DFT results

Formula & Space group & Functional & Remark & Result \\
\hline
CdZnSe2 & R3m & PET-MAD-S 1.6+D3(BJ) (machine-learned potential) & - & unit cell volume (hexagonal axes, 24 atoms) 605.7 Å³ \\
GaAlAsSb & R3m & DFT (PBEsol) & - & unit-cell volume (hexagonal axes) 308.6 Å³; number of formula units Z 3 \\
SrAg2SnS4 & I222 & r2SCAN+rVV10 & - & volume of the conventional unit cell 375.4 Å³; number of formula units Z 2 \\
AcFeTh2N5 & I4/mcm & r2SCAN meta-GGA & - & unit cell volume (36 atoms) 537.5 Å³; volume per atom 14.93 Å³ \\
InBr2 & Pnna & r2SCAN+rVV10 & - & volume of the conventional unit cell (Z = 8) 829.2 Å³; volume per atom 34.55 Å³ \\
LiSr4TaNb2O12 & I4/mmm & HSE06 hybrid DFT & - & unit cell volume (40 atoms) 518.6 Å³ \\
K2TcCl6 & Fm-3m & r2SCAN+rVV10 & - & conventional cell volume 915.5 Å³; number of atoms in the cell 36 \\
Cu2Te & P21/c & HSE06+D3(BJ) & - & unit cell volume 200.8 Å³; number of formula units Z 4 \\
Ti10Zn8GaGe & I4/mmm & HSE06 hybrid DFT & - & unit cell volume 616.7 Å³; number of formula units Z 2 \\
Hf4TiSnSiGeO16 & Pmmm & AM05 & - & cell volume 268.6 Å³; number of atoms in the cell 24 \\
CsClF6 & R-3m & r2SCAN meta-GGA & doubtful: two programs disagree under PBEsol & cell volume (hexagonal axes) 430.4 Å³; number of atoms in the cell 24 \\
SiCN & Pbcn & r2SCAN+rVV10 & - & unit cell volume 292.3 Å³; number of formula units Z 8; volume per atom 12.18 Å³ \\
Au2In & I4/mcm & SevenNet-0 (machine-learned potential) & - & volume of the conventional unit cell (12 atoms) 260.7 Å³ \\
Tc4Fe2GeSi & R-3m & DFT (PBE) & - & unit cell volume (hexagonal axes) 319.4 Å³; number of formula units Z 3 \\
Y2AuZn & P4/mmm & r2SCAN meta-GGA & - & unit cell volume 91.02 Å³; number of atoms in the cell 4; volume per atom 22.76 Å³ \\
Li3SbO4 & P2/c & DFT-LDA & - & conventional cell volume 149.1 Å³; number of atoms in the cell 16 \\
RuPtGeSi & P4mm & DFT (PBE) & - & unit-cell volume (Z = 1) 58.33 Å³ \\
CsKAgSeBr & Cmc21 & r2SCAN+rVV10 & - & cell volume (Z = 4) 671.6 Å³ \\
BaPb4(PO4)3(OH) & P63 & r2SCAN meta-GGA & - & volume of the conventional unit cell 651.6 Å³; number of formula units Z 2 \\
Ca4GeTeSe4 & I4/m & N12 & - & volume of the unit cell 516.1 Å³; number of atoms in the cell 20 \\
YCo2P2 & I4/mmm & r2SCAN meta-GGA & - & unit cell volume (Z = 2) 137.3 Å³; volume per atom 13.73 Å³ \\
Li2SnI6 & P-31m & r2SCAN+rVV10 & - & conventional cell volume 311.1 Å³; number of atoms in the cell 9 \\
Sr2PtZn3Ga4 & P-4m2 & r2SCAN meta-GGA & - & volume of the unit cell 200.5 Å³; number of formula units Z 1 \\
CoSiGe & F-43m & DFT (PBEsol) & - & unit cell volume (12 atoms) 161.9 Å³; volume per atom 13.49 Å³ \\
In4Sb3As & P-43m & r2SCAN+rVV10 & - & volume of the conventional unit cell 263.8 Å³; number of atoms in the cell 8 \\
SnGeSb2Te5 & Cm & DFT-LDA & - & conventional cell volume 555.0 Å³; number of atoms in the cell 18; volume per atom 30.83 Å³ \\
SnPbSSe & R3m & r2SCAN meta-GGA & - & unit cell volume (hexagonal axes) 323.7 Å³; number of formula units Z 3 \\
K2MnCl4Br2 & I4/mmm & MACE-MPA-0 (machine-learned potential) & - & cell volume V (18 atoms) 524.8 Å³ \\
Ba4Bi2Te & I-42d & r2SCAN+rVV10 & - & volume of the unit cell 1173 Å³; number of formula units Z 4 \\
Y2WO6 & P42/mnm & r2SCAN meta-GGA & - & unit-cell volume (18 atoms) 243.5 Å³; volume per atom 13.53 Å³ \\
CoNiIn2 & P4/mmm & MACE-MPA-0 (machine-learned potential) & - & unit cell volume 61.80 Å³; number of formula units Z 1 \\
Zr5Ge3 & P63/mcm & r2SCAN meta-GGA & - & volume of the conventional unit cell (Z = 2) 317.8 Å³ \\